According to RPBE, a (110)-oriented AlCrFeO₄ surface (Imma) has an adsorption energy of whole CO2 in RPBE of -0.11 eV.